Simulation summary

formula, symmetry, theory, calculated energy gap [eV]
trigonal LaAgCdSb₂, P3m1, HSE06 hybrid DFT, 0.6
Cs2InSb, Amm2, PBE0-1/3, 1.6